First-principles data

Task: estimate the hybrid DFT (HSE06) result for SrLa2Al2O7 [Cmmm].
Answer: unit cell volume (48 atoms) 568.3 Å³

Q: What does DFT (PBEsol) give for Ni2GeS4 [Fd-3m]?
A: The conventional cell volume is 912.1 Å³ and the number of formula units Z is 8.